DFT results

formula; space group; functional; κph(300 K) along a from HSE06 Boltzmann transport calculations [W/(m K)]; lattice thermal conductivity κb at room temperature from HSE06 BTE calculations [W/(m K)]; lattice part of the thermal conductivity parallel to c at room temperature (Boltzmann transport theory, HSE06 hybrid DFT) [W/(m K)]; phonon MFP at 50% of cumulative κL at room temperature from the HSE06 Boltzmann transport equation [nm]; κL,avg (300 K, isotopically pure, BTE, HSE06) [W/(m K)]; relative contribution of four-phonon processes to the scattering of heat-carrying modes at room temperature, from the Boltzmann transport equation with HSE06 [%]
CuGeON; Pmc21; HSE; 32.20; 24.41; 27.87; 93.4; 29.51; 11.9
PmS₂; P2₁/c; HSE; 2.77; 3.11; 2.97; 19.0; 2.96; 5.4
Y₂GeO₅; C2/c; HSE; 3.45; 3.28; 2.83; 25.9; 3.15; 12.0